DFT results

Mg24Pt15Zn10 (space group R3m, rhombohedral), neutral vacancy on the Pt sublattice, Pt-rich by DFT (r2SCAN) -> E_form 0.27 eV